First-principles data

Compound  Symmetry  Functional  Unscreened plasma energy of free electrons [eV]  Least unscreened plasma energy over polarisations [eV]  Sunlight absorbed by an opaque piece [%]  Daylight through a 10 nm film [%]  Width of hyperbolic range [eV]  Mean interband ε2 from 800 to 2500 nm
YPd3Au2  Cmmm, no. 65  r²SCAN  4.80  3.59  46  27  0.00  21